formula, space group, system, method, result
rhombohedral Al₆PdLa₂Si₄, R3̄m, -, DFT-r2SCAN, ρ × λ (worst axis) 74.1 ×10⁻¹⁶ Ω m²
Cu3Au-type Mn₃Sb, -, -, DFT-r2SCAN, shear modulus 43 GPa; elastic modulus 107 GPa
monoclinic PbN₂H₆Cl₂, C2/m, -, r2SCAN shifted to the HSE06 gap+SOC, principal index of refraction at λ = 589 nm with vibration direction 45° from c 1.75; 589 nm refractive index along an indicatrix axis inclined at 41° to a 1.85; refractive index for 589 nm light polarised parallel to the b-axis 1.87
hexagonal InGaO3, P63/mmc, +1.6% biaxial strain in the (11-20) plane, DFT-r2SCAN, frequency of the lowest Γ-point optical mode (negative values denote imaginary frequencies) 83.50 cm-1; average lattice thermal conductivity at 300 K 19.82 W/m-K; basal-plane (⊥ c) lattice thermal conductivity at T = 300 K 21.35 W/m-K; lattice thermal conductivity κ_L along c at 300 K 16.76 W/m-K; orientation-averaged phonon thermal conductivity at 300 K for isotopically pure material 19.91 W/m-K
rhombohedral Pt₇NiCa₈F₄₈, R3̄, -, r2SCAN0, net spin moment 0.00 μ_B/atom
rhombohedral MgK₃Rb₃I₈, R3̄m, -, r2SCAN+rVV10, E_hull 31 meV per atom; crystal binding energy relative to isolated atoms 2.83 eV per atom; volumetric mass density 3.33 g/cc; energy of formation including the spin-orbit interaction -1.565 eV per atom
monoclinic Mo₂YLaN₆, C2/c, -, "PET-MAD, harmonic, on a structure that the potential relaxed and DFT didn't", "lowest Γ-point optical phonon frequency from a machine-learned potential (negative if imaginary) 55 cm-1; maximum phonon frequency at Γ from a machine-learned interatomic potential (no NAC) 945 cm-1; lowest phonon frequency at cell-doubling wavevectors from a machine-learning potential (negative if imaginary) 47 cm-1; most negative phonon frequency (MLIP, 0 if no imaginary modes) 0 cm-1; phonon ω_max (MLIP) 959 cm-1; average phonon frequency from a machine-learning interatomic potential 365 cm-1"
trigonal TiSi₂C₃, P3m1, -, r2SCAN+rVV10, formation enthalpy 0.39 eV per atom
MnFe3Rh4O12, P-6m2, -, r2SCAN+U, bulk modulus B_0 214 GPa
Zr3AuAl3, Cmcm, -, DFT-r2SCAN, imaginary part of the interband dielectric function at 0.5 eV 51; imaginary part of the interband dielectric function at 0.75 eV 44; imaginary part of the interband dielectric function at 1 eV 32; imaginary part of the interband dielectric function at 1.25 eV 25; imaginary part of the interband dielectric function at 1.5 eV 21; imaginary part of the interband dielectric function at 2 eV 15
Au2Cu3, I4/mmm, at 3 GPa, DFT-PBEsol, frequency of the lowest Γ-point optical mode (negative values denote imaginary frequencies) 86.66 cm-1
orthorhombic ZnPt₅Sc₂, Pbam, -, OFR2, N(E) within ~0.4 eV of E_F 0.163 states/eV per atom